When Al16GeHf7O40 [Pmm2, no. 25] is calculated with r2SCAN0, the magnetic moment per formula unit is 0.00 μB. When AsHO2 [Cmm2, no. 35] is calculated with r2SCAN meta-GGA, the magnetic moment per formula unit is 0.00 μB. We ran DFT-LDA on Mn3AlB4 [Pmmm] (remark: other calculations of this phase find no net moment) and found that its magnetic moment per formula unit is 1.93 μB. When Fe3Pt [I4/mmm] is calculated with DFT (PBEsol), the magnetic moment per formula unit is 8.17 μB. When MgNa4Se6Si2 [C2, no. 5] is calculated with r2SCAN meta-GGA, the magnetic moment per formula unit is 0.00 μB. When BaS3Ta [P63/mmc, no. 194] is calculated with r2SCAN meta-GGA, the magnetic moment per formula unit is 0.00 μB. When B4S3Se3 [P-62c, no. 190] is calculated with optB86b-vdW, the magnetic moment per formula unit is 0.00 μB. We ran r2SCAN meta-GGA on Au5V [Cmmm, no. 65] and found that its magnetic moment per formula unit is 0.00 μB. We ran r2SCAN meta-GGA on Mo2Si [I4/mcm, no. 140] and found that its magnetic moment per formula unit is 0.00 μB. When Li3NbSe4 [P-43m] is calculated with r2SCAN meta-GGA, the magnetic moment per formula unit is 0.00 μB. We ran r2SCAN+rVV10 on La2S3 [Pnma] and found that its magnetic moment per formula unit is 0.00 μB. We ran r2SCAN meta-GGA on CZr3 [P63/mmc, no. 194] and found that its magnetic moment per formula unit is 0.00 μB.